Calculated properties

Task: estimate the r2SCAN+rVV10 result for Cs2Dy2SeS3 [R-3m, #166].
Answer: cell volume V (hexagonal axes) 1409 Å³ and number of formula units Z 6

Q: What does PBEsol give for La4Ta2O11 [P-1, #2]?
A: The volume of the conventional unit cell is 483.9 Å³ and the number of atoms in the cell is 34.

Task: estimate the PET-OMAD-S (machine-learned potential) result for Pt2AuAg8 [C2/m].
Answer: volume of the unit cell 357.7 Å³, number of formula units Z 2 and volume per atom 16.26 Å³

Q: What does r2SCAN give for Y6NiSi2S14 [P3]?
A: The unit cell volume is 473.3 Å³, the number of atoms in the cell is 23 and the volume per atom is 20.58 Å³.

Task: estimate the PET-MAD-S 1.6 (machine-learned potential) result for Y2Au2ZnHg2 [P-1, #2].
Answer: unit-cell volume (Z = 1) 151.3 Å³

Q: What does HSE06 give for ordered La2Co2Al0.5Ga0.5 [C2, #5] (remark: doubtful: it relaxed to a cell whose proportions differ from the given one's by over 8%)?
A: The volume of the conventional unit cell (20 atoms) is 404.6 Å³.

Task: estimate the HSE06 result for Ca2Nd2Mn2O9 [P321, #150].
Answer: unit-cell volume 563.4 Å³ and number of formula units Z 3

Task: estimate the r2SCAN+D4 result for AgIO3 [R3m].
Answer: cell volume (hexagonal axes) 254.7 Å³ and number of atoms in the cell 15

Task: estimate the r2SCAN result for ScS [P63/mmc].
Answer: unit-cell volume 72.05 Å³, number of atoms in the cell 4 and volume per atom 18.01 Å³

Q: What does r2SCAN give for YNiRhGe2 [I-4m2, #119]?
A: The cell volume V is 167.5 Å³ and the number of atoms in the cell is 10.

Q: What does r2SCAN give for NaBiV2O6 [P4mm, #99]?
A: The volume of the unit cell is 113.5 Å³ and the number of formula units Z is 1.

Task: estimate the SevenNet-l3i5 (machine-learned potential) result for Cd2CoSn [P63/mmc].
Answer: unit cell volume (8 atoms) 151.6 Å³

Q: What does r2SCAN give for Zr6NiGa2 [P-62m, #189]?
A: The unit-cell volume is 179.5 Å³ and the number of atoms in the cell is 9.

Q: What does PBEsol give for SrZn2O3 [Immm, #71]?
A: The unit cell volume (12 atoms) is 146.2 Å³ and the volume per atom is 12.18 Å³.

Q: What does MACE-MPA-0+D3(BJ) (machine-learned potential) give for Sc3AsS2Se4 [Cm, #8]?
A: The volume of the unit cell (Z = 2) is 432.7 Å³ and the volume per atom is 21.64 Å³.

Task: estimate the r2SCAN result for MgPt2Ga [P4/mmm].
Answer: conventional cell volume 59.72 Å³, number of atoms in the cell 4 and volume per atom 14.93 Å³

Task: estimate the PBEsol result for Ru2SnPb3 [Fmm2, #42].
Answer: unit-cell volume (24 atoms) 498.6 Å³ and volume per atom 20.77 Å³

Task: estimate the r2SCAN result for Fe2MnSi [Fm-3m, #225].
Answer: unit cell volume 172.8 Å³ and number of atoms in the cell 16

Task: estimate the r2SCAN result for Zn2(NH2)As [Cmcm].
Answer: unit cell volume (24 atoms) 331.9 Å³ and volume per atom 13.83 Å³

Task: estimate the r2SCAN+rVV10 result for La5CoAu2 [Pbam, #55].
Answer: volume of the unit cell 455.4 Å³ and number of atoms in the cell 16

Q: What does HSE12s give for ZrMoNbN3 [P3m1, #156]?
A: The cell volume is 63.71 Å³, the number of atoms in the cell is 6 and the volume per atom is 10.62 Å³.

Task: estimate the r2SCAN result for Pb10Ir6O27 [R3m, #160].
Answer: unit-cell volume (hexagonal axes, 129 atoms) 1726 Å³

Task: estimate the r2SCAN result for FeGaGe2 [P4_2/mnm, #136].
Answer: conventional cell volume 265.8 Å³ and number of atoms in the cell 16

Q: What does PBEsol give for Nb5VMo2 [C2]?
A: The unit cell volume is 261.9 Å³ and the number of formula units Z is 2.

Q: What does r2SCAN give for In2Au4BiSb [Amm2, #38]?
A: The unit cell volume (32 atoms) is 717.6 Å³ and the volume per atom is 22.42 Å³.

Task: estimate the r2SCAN result for Y2Cu4GaGe3 [P-4m2, #115].
Answer: cell volume (Z = 1) 166.4 Å³

Q: What does r2SCAN give for Cs2H2Te [C2/c, #15]?
A: The unit cell volume (Z = 4) is 713.8 Å³ and the volume per atom is 35.69 Å³.

Q: What does r2SCAN give for CuZn [C2/m, #12]?
A: The unit-cell volume is 99.84 Å³ and the number of atoms in the cell is 8.

Task: estimate the LDA result for Ag3Cu3Sn2 [Pm].
Answer: unit-cell volume 125.3 Å³, number of atoms in the cell 8 and volume per atom 15.66 Å³

Task: estimate the BLYP+D3(BJ) result for cubic distrontium silicide.
Answer: unit cell volume (Z = 4) 426.2 Å³

Task: estimate the PBEsol result for B4N3P [Cm, #8].
Answer: cell volume 116.3 Å³ and number of atoms in the cell 16

Task: estimate the r2SCAN result for YbLu2O4 [Cmcm].
Answer: unit cell volume (28 atoms) 370.4 Å³ and volume per atom 13.23 Å³